Computed values

Ni3Mn2As (#166)
functional: r2SCAN
energy above the convex hull: 15 meV per atom
cohesive energy: 4.19 eV atom⁻¹
electronic density of states at the Fermi level N(E_F): 0.33 per eV per atom
band-structure Sommerfeld coefficient γ_band: 4.68 mJ/(mol K²)
crystallographic density D_x: 7.90 g/cm3

Ti6FeAs2 (P-62m)
functional: r2SCAN
energy above the convex hull: 44 meV per atom
cohesive energy: 4.93 eV atom⁻¹
electronic density of states at the Fermi level N(E_F): 0.61 per eV per atom
band-structure Sommerfeld coefficient γ_band: 12.87 mJ/(mol K²)
crystallographic density D_x: 5.86 g/cm3

AgPd5Sc3 (#193)
functional: r2SCAN
energy above the convex hull: 35 meV per atom
cohesive energy: 4.73 eV atom⁻¹
electronic density of states at the Fermi level N(E_F): 0.49 per eV per atom
band-structure Sommerfeld coefficient γ_band: 10.44 mJ/(mol K²)
crystallographic density D_x: 8.45 g/cm3

Ca2Rh2ZnSn3 (Cm)
functional: r2SCAN
energy above the convex hull: 24 meV per atom
cohesive energy: 3.93 eV atom⁻¹
electronic density of states at the Fermi level N(E_F): 0.43 per eV per atom
band-structure Sommerfeld coefficient γ_band: 8.16 mJ/(mol K²)
crystallographic density D_x: 6.86 g/cm3
SOC-corrected formation energy: -0.638 eV atom⁻¹

VFeNi14 (P4/mmm)
functional: r2SCAN
energy above the convex hull: 32 meV per atom
cohesive energy: 4.71 eV atom⁻¹
electronic density of states at the Fermi level N(E_F): 1.17 per eV per atom
band-structure Sommerfeld coefficient γ_band: 44.0 mJ/(mol K²)
crystallographic density D_x: 9.00 g/cm3

Ag2CaBa (#123)
functional: r2SCAN
energy above the convex hull: 34 meV per atom
cohesive energy: 2.72 eV atom⁻¹
electronic density of states at the Fermi level N(E_F): 0.68 per eV per atom
band-structure Sommerfeld coefficient γ_band: 6.44 mJ/(mol K²)
crystallographic density D_x: 5.57 g/cm3

Zr3NbN (Pm-3m)
functional: r2SCAN
energy above the convex hull: 78 meV per atom
cohesive energy: 6.41 eV atom⁻¹
electronic density of states at the Fermi level N(E_F): 0.57 per eV per atom
band-structure Sommerfeld coefficient γ_band: 6.75 mJ/(mol K²)
crystallographic density D_x: 6.95 g/cm3

Al8Zr3Y (#160)
functional: r2SCAN
energy above the convex hull: 22 meV per atom
cohesive energy: 4.74 eV atom⁻¹
electronic density of states at the Fermi level N(E_F): 0.40 per eV per atom
band-structure Sommerfeld coefficient γ_band: 11.4 mJ/(mol K²)
crystallographic density D_x: 4.40 g/cm3

Ag2RhSr2 (#12)
functional: r2SCAN
energy above the convex hull: 81 meV per atom
cohesive energy: 3.16 eV atom⁻¹
electronic density of states at the Fermi level N(E_F): 0.41 per eV per atom
band-structure Sommerfeld coefficient γ_band: 4.90 mJ/(mol K²)
crystallographic density D_x: 6.23 g/cm3

Ga2Ni2Y (#139)
functional: r2SCAN
energy above the convex hull: 66 meV per atom
cohesive energy: 4.38 eV atom⁻¹
electronic density of states at the Fermi level N(E_F): 0.61 per eV per atom
band-structure Sommerfeld coefficient γ_band: 7.20 mJ/(mol K²)
crystallographic density D_x: 7.17 g/cm3

Ag4Sc2YSi4 (#71)
functional: r2SCAN
energy above the convex hull: 33 meV per atom
cohesive energy: 4.32 eV atom⁻¹
electronic density of states at the Fermi level N(E_F): 0.23 per eV per atom
band-structure Sommerfeld coefficient γ_band: 5.9 mJ/(mol K²)
crystallographic density D_x: 6.06 g/cm3

Cs3Li2F6 (I4/mmm)
functional: r2SCAN
energy above the convex hull: 80 meV per atom
cohesive energy: 3.63 eV atom⁻¹
electronic density of states at the Fermi level N(E_F): 0.40 per eV per atom
band-structure Sommerfeld coefficient γ_band: 10.3 mJ/(mol K²)
crystallographic density D_x: 4.26 g/cm3

Li4Sm3Ge4 (Immm)
functional: r2SCAN
energy above the convex hull: 0.0 meV per atom
electronic density of states at the Fermi level N(E_F): 0.23 per eV per atom
band-structure Sommerfeld coefficient γ_band: 5.9 mJ/(mol K²)
crystallographic density D_x: 5.93 g/cm3

DyPtP (P-6m2)
functional: r2SCAN
remark: 4f levels left out
energy above the convex hull: 0.0 meV per atom
electronic density of states at the Fermi level N(E_F): 0.36 per eV per atom
band-structure Sommerfeld coefficient γ_band: 2.55 mJ/(mol K²)
crystallographic density D_x: 11.4 g/cm3
SOC-corrected formation energy: -1.508 eV atom⁻¹

AlZn2Ag3 (#65)
functional: r2SCAN
energy above the convex hull: 23 meV per atom
cohesive energy: 2.55 eV atom⁻¹
electronic density of states at the Fermi level N(E_F): 0.20 per eV per atom
band-structure Sommerfeld coefficient γ_band: 2.82 mJ/(mol K²)
crystallographic density D_x: 8.50 g/cm3

PtPdYCa (#216)
functional: r2SCAN
energy above the convex hull: 38 meV per atom
cohesive energy: 4.97 eV atom⁻¹
electronic density of states at the Fermi level N(E_F): 0.48 per eV per atom
band-structure Sommerfeld coefficient γ_band: 4.52 mJ/(mol K²)
crystallographic density D_x: 8.52 g/cm3
SOC-corrected formation energy: -0.948 eV atom⁻¹

Zn5Rh (#65)
functional: r2SCAN
energy above the convex hull: 39 meV per atom
cohesive energy: 2.38 eV atom⁻¹
electronic density of states at the Fermi level N(E_F): 0.28 per eV per atom
band-structure Sommerfeld coefficient γ_band: 3.90 mJ/(mol K²)
crystallographic density D_x: 8.72 g/cm3

Pt3Ni3Mn2 (#47)
functional: r2SCAN
energy above the convex hull: 20 meV per atom
cohesive energy: 5.09 eV atom⁻¹
electronic density of states at the Fermi level N(E_F): 0.52 per eV per atom
band-structure Sommerfeld coefficient γ_band: 9.76 mJ/(mol K²)
crystallographic density D_x: 13.7 g/cm3
SOC-corrected formation energy: -0.396 eV atom⁻¹

MoFeNiRh (I-4m2)
functional: r2SCAN
energy above the convex hull: 89 meV per atom
cohesive energy: 5.17 eV atom⁻¹
electronic density of states at the Fermi level N(E_F): 0.57 per eV per atom
band-structure Sommerfeld coefficient γ_band: 5.36 mJ/(mol K²)
crystallographic density D_x: 10.1 g/cm3

LaIn2Al (P4/mmm)
functional: r2SCAN
energy above the convex hull: 99 meV per atom
cohesive energy: 3.54 eV atom⁻¹
electronic density of states at the Fermi level N(E_F): 0.54 per eV per atom
band-structure Sommerfeld coefficient γ_band: 5.12 mJ/(mol K²)
crystallographic density D_x: 6.46 g/cm3

CaGa2Bi (P4/mmm)
functional: r2SCAN
energy above the convex hull: 187 meV per atom
cohesive energy: 2.83 eV atom⁻¹
electronic density of states at the Fermi level N(E_F): 0.42 per eV per atom
band-structure Sommerfeld coefficient γ_band: 4.00 mJ/(mol K²)
crystallographic density D_x: 6.67 g/cm3
SOC-corrected formation energy: -0.306 eV atom⁻¹

Ga2CuPtTi2 (#187)
functional: r2SCAN
energy above the convex hull: 21 meV per atom
cohesive energy: 4.73 eV atom⁻¹
electronic density of states at the Fermi level N(E_F): 0.41 per eV per atom
band-structure Sommerfeld coefficient γ_band: 5.76 mJ/(mol K²)
crystallographic density D_x: 9.12 g/cm3
SOC-corrected formation energy: -0.621 eV atom⁻¹

FeMnTiSb (#216)
functional: r2SCAN
energy above the convex hull: 170 meV per atom
cohesive energy: 3.91 eV atom⁻¹
electronic density of states at the Fermi level N(E_F): 0.88 per eV per atom
band-structure Sommerfeld coefficient γ_band: 8.28 mJ/(mol K²)
crystallographic density D_x: 7.62 g/cm3
SOC-corrected formation energy: -0.130 eV atom⁻¹

PtLa2Ge6 (#12)
functional: r2SCAN
energy above the convex hull: 7 meV per atom
cohesive energy: 4.79 eV atom⁻¹
electronic density of states at the Fermi level N(E_F): 0.22 per eV per atom
band-structure Sommerfeld coefficient γ_band: 4.59 mJ/(mol K²)
crystallographic density D_x: 7.74 g/cm3
SOC-corrected formation energy: -0.693 eV atom⁻¹

SnNi9Mn2 (#123)
functional: r2SCAN
energy above the convex hull: 15 meV per atom
cohesive energy: 4.46 eV atom⁻¹
electronic density of states at the Fermi level N(E_F): 0.52 per eV per atom
band-structure Sommerfeld coefficient γ_band: 14.9 mJ/(mol K²)
crystallographic density D_x: 8.98 g/cm3
SOC-corrected formation energy: -0.164 eV atom⁻¹

MoW4V5 (#123)
functional: r2SCAN
energy above the convex hull: 6 meV per atom
cohesive energy: 6.18 eV atom⁻¹
electronic density of states at the Fermi level N(E_F): 0.79 per eV per atom
band-structure Sommerfeld coefficient γ_band: 18.6 mJ/(mol K²)
crystallographic density D_x: 12.54 g/cm3
SOC-corrected formation energy: -0.081 eV atom⁻¹

Ca2Rh2Ge (C2/c)
functional: r2SCAN
energy above the convex hull: 0.0 meV per atom
cohesive energy: 4.49 eV atom⁻¹
electronic density of states at the Fermi level N(E_F): 0.42 per eV per atom
band-structure Sommerfeld coefficient γ_band: 4.95 mJ/(mol K²)
crystallographic density D_x: 5.81 g/cm3

VPd9Au2 (P4/mmm)
functional: r2SCAN
energy above the convex hull: 14 meV per atom
cohesive energy: 4.18 eV atom⁻¹
electronic density of states at the Fermi level N(E_F): 1.04 per eV per atom
band-structure Sommerfeld coefficient γ_band: 29.5 mJ/(mol K²)
crystallographic density D_x: 12.77 g/cm3
SOC-corrected formation energy: -0.153 eV atom⁻¹

Ga2CoSc5 (#55)
functional: r2SCAN
energy above the convex hull: 58 meV per atom
cohesive energy: 4.27 eV atom⁻¹
electronic density of states at the Fermi level N(E_F): 0.44 per eV per atom
band-structure Sommerfeld coefficient γ_band: 8.24 mJ/(mol K²)
crystallographic density D_x: 4.51 g/cm3

SnPd3Sr2Ge4 (#115)
functional: r2SCAN
energy above the convex hull: 40 meV per atom
cohesive energy: 4.08 eV atom⁻¹
electronic density of states at the Fermi level N(E_F): 0.34 per eV per atom
band-structure Sommerfeld coefficient γ_band: 7.9 mJ/(mol K²)
crystallographic density D_x: 7.21 g/cm3
SOC-corrected formation energy: -0.611 eV atom⁻¹

W3Nb5 (#123)
functional: r2SCAN
energy above the convex hull: 15 meV per atom
cohesive energy: 7.04 eV atom⁻¹
electronic density of states at the Fermi level N(E_F): 0.85 per eV per atom
band-structure Sommerfeld coefficient γ_band: 16.00 mJ/(mol K²)
crystallographic density D_x: 12.33 g/cm3
SOC-corrected formation energy: -0.019 eV atom⁻¹

Ca2Pd3GeSi4 (P-4m2)
functional: r2SCAN
energy above the convex hull: 75 meV per atom
cohesive energy: 4.52 eV atom⁻¹
electronic density of states at the Fermi level N(E_F): 0.30 per eV per atom
band-structure Sommerfeld coefficient γ_band: 7.2 mJ/(mol K²)
crystallographic density D_x: 5.50 g/cm3